DFT results

crystal & symmetry & theory & energy above hull [meV/atom] & cohesive energy [eV/atom] & states at Fermi level [per eV per atom] & unenhanced Sommerfeld coefficient [mJ/(mol K²)] & density [g/cm³] \\
\hline
ZnAgY & P6$_{3}$/mmc & DFT (r2SCAN) & 38 & 3.17 & 0.76 & 5.40 & 6.91 \\